* Ag8Se (silver selenide) (space group I4/mmm, tetragonal): derived from r2SCAN and from the RPA on formation and cohesion (on r2SCAN's orbitals) abs(ΔEf(RPA) − ΔEf(DFT)) 0.00 eV atom⁻¹